Simulation summary

formula	symmetry	functional	remark	result
BaCdO2	Pnma	r²SCAN	-	elastic constant C11 161 GPa; elastic constant C12 63.0 GPa; elastic constant C13 53.3 GPa; elastic constant C22 148 GPa; elastic constant C23 70.0 GPa; elastic constant C33 158 GPa
Pt2Pd2Co	I4/mmm	r²SCAN	-	elastic constant C11 399 GPa; elastic constant C12 104 GPa; elastic constant C13 167 GPa; elastic constant C33 279 GPa; elastic constant C44 92.4 GPa; elastic constant C66 45.2 GPa
Re3Na2S6	C2/c	r²SCAN	-	elastic constant C11 74.8 GPa; elastic constant C12 22.7 GPa; elastic constant C13 12.5 GPa; elastic constant C22 72.2 GPa; elastic constant C23 36.1 GPa; elastic constant C33 75.3 GPa
Sc6AsSe3S2	C2/m	r²SCAN	-	elastic constant C11 159 GPa; elastic constant C12 52.0 GPa; elastic constant C13 63.8 GPa; elastic constant C22 159 GPa; elastic constant C23 65.9 GPa; elastic constant C33 149 GPa
NiCoSi4	P4/mmm	r²SCAN	-	elastic constant C11 326 GPa; elastic constant C12 87.0 GPa; elastic constant C13 152 GPa; elastic constant C33 263 GPa; elastic constant C44 119 GPa; elastic constant C66 55.9 GPa
Pd5Pt	Cmmm	r²SCAN	-	elastic constant C44 82.5 GPa; elastic constant C55 84.2 GPa; elastic constant C66 81.3 GPa
Mo2TaTi	P4/mmm	r²SCAN	-	elastic constant C11 251 GPa; elastic constant C12 196 GPa; elastic constant C13 176 GPa; elastic constant C33 281 GPa; elastic constant C44 18.6 GPa; elastic constant C66 63.5 GPa
Cr3Ta3C	Fd-3m	r²SCAN	-	elastic constant C11 484 GPa; elastic constant C12 167 GPa; elastic constant C44 149 GPa
NbTiYO6	P2_1/c	r²SCAN	-	elastic constant C46 -0.9 GPa
manganese tungstate (MnWO4)	P2_1/c	r2SCAN+U	-	elastic constant C11 206 GPa; elastic constant C12 112 GPa; elastic constant C13 109 GPa; elastic constant C22 220 GPa; elastic constant C23 144 GPa; elastic constant C33 324 GPa
GaCoLa	C2/m	r²SCAN	-	elastic constant C11 104 GPa; elastic constant C12 53.9 GPa; elastic constant C13 30.1 GPa; elastic constant C22 138 GPa; elastic constant C23 40.0 GPa; elastic constant C33 111 GPa
Mn3CrAs4	P2/m	r²SCAN	-	elastic constant C46 3.9 GPa
PdC10N2H10Cl6	P-1	r2SCAN+rVV10	-	elastic constant C44 8.4 GPa; elastic constant C55 5.0 GPa; elastic constant C66 3.7 GPa; elastic constant C14 -2.0 GPa; elastic constant C15 0.3 GPa; elastic constant C16 -1.6 GPa
ScSrAsO	Pmc2_1	r²SCAN	elastically unstable	elastic constant C44 22.9 GPa; elastic constant C55 21.4 GPa; elastic constant C66 -3.7 GPa
Ca2Cr2O5	Ima2	r2SCAN+U	-	elastic constant C44 83.8 GPa; elastic constant C55 49.1 GPa; elastic constant C66 59.6 GPa
V3Fe2ZnO11	P-1	r2SCAN+U	-	elastic constant C24 -0.9 GPa; elastic constant C25 2.2 GPa; elastic constant C26 -9.1 GPa; elastic constant C34 -12.7 GPa; elastic constant C35 4.6 GPa; elastic constant C36 6.2 GPa